Cs2Pt3NpS6 (cesium platinum neptunium sulfide) [Fmmm] was studied in r2SCAN+rVV10, where its energy above hull equals 0.0 meV/atom, its cohesive energy equals 4.78 eV/atom, its density equals 6.87 g/cm³ and its formation energy with spin-orbit coupling equals -1.158 eV/atom.
Sb4O5F2 [P21/c] was studied in r2SCAN+rVV10, where its energy above hull equals 45 meV/atom, its cohesive energy equals 4.15 eV/atom, its density equals 5.18 g/cm³ and its formation energy with spin-orbit coupling equals -1.661 eV/atom.
Within r2SCAN+U+rVV10, KMnPuCl6 (potassium manganese plutonium chloride) [P-31c] is found to have an energy above hull of 46 meV/atom, a density of 3.45 g/cm³ and a formation energy with spin-orbit coupling of -2.088 eV/atom.
Within DFT-r2SCAN, Rb2YIO6 [R-3m] is found to have an energy above hull of 27 meV/atom, a cohesive energy of 4.20 eV/atom, a density of 4.96 g/cm³ and a formation energy with spin-orbit coupling of -1.797 eV/atom.